Bi2ScO6 in P321; DFT-r2SCAN; free-carrier plasma frequency 1.88 eV; √⟨v_F²⟩ 2.97 ×10⁵ m/s; figure of merit ρ_0λ 46.4 ×10⁻¹⁶ Ω m²; min. plasma freq. 1.55 eV; maximum Drude plasma frequency 2.40 eV; resistivity × MFP along the best axis 29.6 ×10⁻¹⁶ Ω m²
Cu3TaSe4 (110) [P-43m] on top of FeS2 (100) [Pa-3], fit 2; r2SCAN+rVV10 with HSE06 band edges; valence band step from FeS2 to Cu3TaSe4 0.895 eV; conduction band step from FeS2 to Cu3TaSe4 1.05 eV
CaLa2N in R3m; r2SCAN+rVV10; density of electronic states at ε_F 0.30 per eV per atom
HgIn2ThI6 in R3; r2SCAN+rVV10; volume per atom 46.9 Å^3/atom
BaAu2SiSe3S in P1, at 600 K; r2SCAN+rVV10; force from third-order IFCs as % of that from second-order IFCs at classical thermal displacements 28; percentage contribution of four-phonon processes to the scattering of heat-carrying phonons 24; percentage contribution of tunneling to thermal conductivity 21
ferroelectric orthorhombic HfO2, Vac(Hf)-Si(Hf) complex; DFT-HSE06 (remark: the host may rearrange around Si_Hf–v_Hf(0)); metastable charge-state transition level (0/−) referenced to the VBM 1.79 eV; metastable charge-state transition level (0/−) under the CBM 4.30 eV
PS2 in P2_1; r2SCAN+rVV10 shifted to the HSE06 gap; calculated excess of the optical onset over the energy gap 0.09 eV; photon energy hν at the 10 per micron onset of direct absorption 3.05 eV; direct contribution to the absorption coefficient at 589 nm 0.00 per μm; ideal solar conversion efficiency of a 0.5 micron thick PV cell without phonon-assisted absorption 12.7 %
thortveitite-type Cd2As2O7 in C2/m; DFT-r2SCAN; distance between the nearest arsenic and oxygen atoms 1.67 Å; distance between the nearest cadmium and oxygen atoms 2.24 Å
TiW2MoS2Se6 in Pmm2; DFT (LDA); DOS within ~0.4 eV of E_F 0.370 states/eV per atom
LaTa2O6 in C2/m; DFT-r2SCAN; modulus of rigidity (G) 64.7 GPa; E-modulus 168 GPa; Poisson's ratio 0.30; ρ 7.74 g/cm3; bulk modulus under hydrostatic loading 131 GPa; elastic anisotropy index Aᵁ 2.4
Mg4V2O9 in P-3c1; DFT-r2SCAN; dν/dP of the highest-wavenumber mode 4.0 cm-1/GPa; −∂ln ν/∂ln V for the topmost phonon mode 0.83; minimum mode Grüneisen parameter γ_min (ω ≥ 50 cm-1) 0.71; elastic bulk modulus 169 GPa
LiO2 in Pbca; DFT-r2SCAN; ρ 2.25 g/cm3; ΔE vs. competing phases 80 meV per atom; cohesive energy E_c 3.35 eV per atom
Sr2LaCu3O7 in Pmmm; DFT-r2SCAN; electric field gradient V_zz at Sr -4.66 ×10²¹ V/m²; asymmetry parameter η of the Sr EFG tensor 0.79; Sr NQCC (absolute value) 34.3 MHz; highest ν_NQR(Sr) 5.43 MHz; electric field gradient V_zz at La -16.9 ×10²¹ V/m²; asymmetry parameter η of the La EFG tensor 0.08
RaMn2P2 in I4/mmm; r2SCAN shifted to the HSE06 gap; long-wavelength refractive index 3.22; clamped-ion dielectric permittivity ε(∞) 10.4; refractive index at 589 nm 3.72; optical anisotropy Δn in the long-wavelength limit 0.191; refractive-index anisotropy at 589 nm 0.030; photon energy hν at the 1 per micron onset of direct absorption 1.31 eV
Fe2Al in I4_1/amd; DFT-r2SCAN; electric field gradient V_zz at Al -0.74 ×10²¹ V/m²; asymmetry parameter η of the Al EFG tensor 0.17; Al NQCC (absolute value) 2.61 MHz; highest ν_NQR(Al) 0.778 MHz
Y2AsS in R-3m; DFT-r2SCAN; λ 0.31; share of the total EPC constant due to the three lowest-frequency phonon branches 21 %; superconducting T_c 0.00 K; anisotropic superconducting transition temperature 0.00 K; electronic heat capacity coefficient renormalised by electron-phonon coupling 3.7 mJ/(K² mol of formula units); DOS at E_F summed over both spin channels 0.30 per eV per atom
Y3Ag4ScS8 in R-3m; r2SCAN+rVV10; electric field gradient V_zz at Y 2.91 ×10²¹ V/m²; asymmetry parameter η of the Y EFG tensor 0.08; electric field gradient V_zz at Sc 0.66 ×10²¹ V/m²; asymmetry parameter η of the Sc EFG tensor 0.00; Sc NQCC (absolute value) 3.52 MHz; highest ν_NQR(Sc) 0.754 MHz
ordered HgS0.25Se0.75 in Pmmm; vdW-DF3-opt2 (remark: doubtful: it includes the strain energy of another functional's geometry); heat of formation -0.07 eV per atom
La2Cu15Al2 in R-3m; DFT-r2SCAN; electric field gradient V_zz at La 4.81 ×10²¹ V/m²; asymmetry parameter η of the La EFG tensor 0.00; La NQCC (absolute value) 24.0 MHz; highest ν_NQR(La) 5.14 MHz; electric field gradient V_zz at Al -0.93 ×10²¹ V/m²; asymmetry parameter η of the Al EFG tensor 0.00
Fe7Sn8 in P2/m, (100) surface, ending in half a plane of Fe over Sn; DFT-r2SCAN; vertical relaxation of surface iron (negative towards the centre of the slab) -0.20 Å
CaTa3S6 in P63/mcm; DFT-r2SCAN; free-carrier plasma frequency 2.24 eV; √⟨v_F²⟩ 3.40 ×10⁵ m/s; figure of merit ρ_0λ 34.6 ×10⁻¹⁶ Ω m²; min. plasma freq. 0.97 eV; maximum Drude plasma frequency 2.65 eV; resistivity × MFP along the best axis 25.3 ×10⁻¹⁶ Ω m²
Ba2Ag4Ga3Ge in P-4m2; DFT-r2SCAN; lightness in the CIE L*a*b* color space 85; a* value -1; CIELAB b* 4; chroma C* 4
Mg2IBr3 in P-3m1; r2SCAN+rVV10; hull distance 10 meV per atom; cohesive energy E_c 3.17 eV per atom; ρ 3.99 g/cm3; ΔH_f (incl. SOC) -1.570 eV per atom
Ba2BiCl in R-3m; DFT-PBEsol (remark: doubtful); mean clamped-ion dielectric constant 8.530; polarization-averaged long-wavelength refractive index 2.921